Computed values

When Na5Mn2GaF12 (space group P-1) is calculated with r²SCAN+U, with HSE06's ε∞, the maximum zone-center phonon frequency with LO-TO splitting is 572 cm^-1 and the inverse effective dielectric constant (1/ε_∞ − 1/ε_0) is 0.395.
We ran r²SCAN+U+rVV10, with HSE06's ε∞ on Cu(BF4)F (space group P4/n) and found that its maximum zone-center phonon frequency with LO-TO splitting is 1163 cm^-1 and its combined spectral width of the hyperbolic regions is 216 cm^-1.